Computed values

| compound | space group | system | theory | remark | result |
|---|---|---|---|---|---|
| SrRhZn | P4/nmm | - | PBEsol | - | ΔHf -0.34 eV atom⁻¹ |
| α-CaSiN2 | - | point defect Si_N, 8c position, (x, y, z) = (0.15, 0.72, 0.04) | r²SCAN with HSE06 band edges | further charges may be stable | number of unpaired electrons (q = +3) 0.00; number of unpaired electrons (q = +1) 0.00; number of unpaired electrons (q = 0) 1; number of unpaired electrons (q = -1) 0.00 |
| Ta3NbRu | C2/m | - | r2SCAN | - | reflectivity (450 nm) 57 %; reflectivity (550 nm) 61 %; reflectivity (633 nm) 63 %; reflectivity (650 nm) 63 % |
| Rb2NiSb2 | - | (100)-oriented film, approximately 7 Å thick, indexed in the unit cell of the ordered structure | PBEsol | - | conduction band minimum below the vacuum level 1.93 eV |
| GaSBr | Pmn2_1 | 2D sheet, 2-layer stack | LDA | - | energy of cleavage 0.27 J m⁻² |
| TiNbCu | P4/nmm | - | r2SCAN | - | mean interband contribution to Im ε between 800 and 2500 nm 38.3; mean absorption cross section per unit volume of a small sphere in water at wavelengths from 700 to 1350 nm 3.8 μm² per μm³; mean absorption cross section per unit volume of a small sphere in water at wavelengths from 400 to 700 nm 12.7 μm² per μm³ |
| CaY2O4 | Cmcm | 600 K | r2SCAN | - | cubic anharmonic force as a percentage of the harmonic force at classical thermal displacements 21; 4ph percentage of the scattering rate of heat-carrying modes 22; off-diagonal contribution to lattice thermal conductivity in percent 25 |
| Ruddlesden–Popper Na2Eu2Ti3O10 | - | - | r2SCAN | - | density of states at the Fermi level 0.36 per eV per atom |
| La12Co6Sn | Im-3 | - | r²SCAN+SOC | - | Co orbital moment for magnetization along the c axis 0.038 μB; La orbital moment for magnetization along the a axis -0.003 μB; Co orbital moment for magnetization along the a axis 0.040 μB |
| KPrO2 | R-3m | - | r2SCAN | - | elastic stiffness C11 176 GPa; elastic stiffness C12 54.2 GPa; elastic stiffness C13 33.1 GPa; elastic stiffness C33 107 GPa; elastic stiffness C44 29.1 GPa; elastic stiffness C14 1.1 GPa |
| MnRh2O4 | Fd-3m | 600 K | r²SCAN+U | - | phonon frequency below which 50% of the heat is carried for a grain size of 100 nm 110 cm⁻¹; phonon frequency below which 90% of the heat is carried for a grain size of 100 nm 245 cm⁻¹ |
| Fe8Al | I4/mmm | (411) surface | r2SCAN | - | surface energy σ 2.48 J m⁻² |